Computed values

crystal; symmetry; system; method; remark; result
Cd2SSe; Pm; In_{Cd} center (site 1 of 6), 1-in-12 replacement; TM; -; "calculated largest gap near E_F 0.753 eV; calculated highest occupied to lowest unoccupied eigenvalue gap 0.000 eV"
Al8P2As3Sb3; Cm; neutral Va_{Al} center (site 1 of 8), 32-atom supercell; HSE06 hybrid DFT; -; "calculated largest gap near E_F 0.676 eV; calculated highest occupied to lowest unoccupied eigenvalue gap 0.000 eV"
HgZn4S2Te3; R3m; neutral Te_{Hg} center, 40-atom supercell; HISS; -; "calculated largest gap near E_F 0.702 eV; calculated highest occupied to lowest unoccupied eigenvalue gap 0.702 eV; total magnetization of the cell 2 μ_B; largest single-site spin moment (m_max) 0.600 μ_B"
copper zinc tin sulfide; Pmn21; -; HISS; doubtful; calculated largest gap near E_F 1.722 eV
La2PbCl2; P-3m1; neutral Cl-on-Pb antisite, 30-atom cell; HSE12; doubtful: the moment doesn't fit the electron count, so bands are partly filled on this k-mesh; "calculated largest gap near E_F 0.315 eV; calculated highest occupied to lowest unoccupied eigenvalue gap 0.000 eV; total magnetization of the cell 1.5 μ_B; largest single-site spin moment (m_max) 0.114 μ_B"